Na₄MnFe₃O₈ [P2/m] by r²SCAN (remark: another spin order may be lower) => net magnetic moment 0.99 μB per formula unit